SrZr5N7 [Cmcm]; r2SCAN; calculated energy band gap: 0.00 eV